Task: estimate the SevenNet-l3i5 (machine-learned potential) result for a (110)-oriented surface of Mg5Zr4 intermetallic in I4/mmm (slab thickness = 13.9 Å).
Answer: E_surf 1.18 J/m^2

Task: estimate the r2SCAN+rVV10 result for a (100)-oriented surface of SnAlMn4MoNb in P4/mmm.
Answer: E_surf 1.91 J/m^2

Q: What does DFT (r2SCAN) give for the (112) surface of Ba3Zr2O7 in I4/mmm (ending in Ba (out of BaO) over O (out of BaO) and 2 O)?
A: The E_surf is 1.40 J/m^2.

Q: What does DFT (r2SCAN) give for a (010)-oriented surface of calcium tin selenide CaSn4Se6 in Cmm2 (slab thickness = 8.8 Å) (remark: doubtful: it includes the strain energy of another functional's geometry)?
A: The E_surf is 0.20 J/m^2.

Task: estimate the DFT (r2SCAN) result for a (13-41)-oriented surface of La3Au4 intermetallic in R-3.
Answer: E_surf 0.98 J/m^2

Task: estimate the DFT (r2SCAN) result for a (10-11)-oriented surface of yttrium rhodium germanide Y4Rh9Ge5 in R-3m (outermost layer a half-occupied layer of Rh, subsurface Y, Rh and Y).
Answer: E_surf 1.81 J/m^2

Q: What does DFT (r2SCAN) give for a (001)-oriented surface of CdAg2SiTeSe3 in Cm (remark: may be polar)?
A: The E_surf is 0.75 J/m^2.

Q: What does DFT (r2SCAN) give for a (111)-oriented surface of VMo7 intermetallic in P4/mmm?
A: The E_surf is 3.35 J/m^2.